Calculated properties

According to r2SCAN, the (100) surface of YbCu in Pnma (ending in Cu over Yb) has a γ_surf of 1.26 J m⁻².